{"compound": "HfZrBiSb", "space_group": "P-3m1, No. 164", "method": "r²SCAN+rVV10", "states at Fermi level with spin-orbit coupling [per eV per atom]": 0.33}
{"compound": "NiAs-type CrSb", "space_group": "P6_3/mmc, No. 194", "method": "DFT-r2SCAN", "states at Fermi level with spin-orbit coupling [per eV per atom]": 0.39}
{"compound": "Ti4Mo3Ir", "space_group": "Pmmm, No. 47", "method": "DFT-r2SCAN", "states at Fermi level with spin-orbit coupling [per eV per atom]": 1.11}
{"compound": "YIr2Zn3", "space_group": "P6/mmm, No. 191", "method": "DFT-r2SCAN", "states at Fermi level with spin-orbit coupling [per eV per atom]": 0.33, "cohesive energy with spin-orbit coupling [eV/atom]": 4.11}
{"compound": "SmIr2Si2", "space_group": "P4/nmm, No. 129", "method": "DFT-r2SCAN", "states at Fermi level with spin-orbit coupling [per eV per atom]": 0.45}
{"compound": "Y4Ni3Au", "space_group": "Pmm2, No. 25", "method": "DFT-r2SCAN", "states at Fermi level with spin-orbit coupling [per eV per atom]": 0.68}
{"compound": "Ta3W", "space_group": "Immm, No. 71", "method": "DFT-r2SCAN", "states at Fermi level with spin-orbit coupling [per eV per atom]": 0.89, "cohesive energy with spin-orbit coupling [eV/atom]": 7.60}
{"compound": "Ca6PtP2", "space_group": "P-62m, No. 189", "method": "r²SCAN+rVV10", "states at Fermi level with spin-orbit coupling [per eV per atom]": 0.50, "cohesive energy with spin-orbit coupling [eV/atom]": 3.84}
{"compound": "Sc3Pd4Sn4", "space_group": "Immm", "method": "DFT-r2SCAN", "states at Fermi level with spin-orbit coupling [per eV per atom]": 0.66}
{"compound": "Ti2TaRh3", "space_group": "P2/m, No. 10", "method": "DFT-r2SCAN", "states at Fermi level with spin-orbit coupling [per eV per atom]": 0.87, "cohesive energy with spin-orbit coupling [eV/atom]": 6.11}
{"compound": "Mg14ZnBi", "space_group": "P-6m2", "method": "DFT-r2SCAN", "states at Fermi level with spin-orbit coupling [per eV per atom]": 0.37}
{"compound": "Sc2SbSe", "space_group": "P4/mmm, No. 123", "method": "DFT-r2SCAN", "states at Fermi level with spin-orbit coupling [per eV per atom]": 0.45}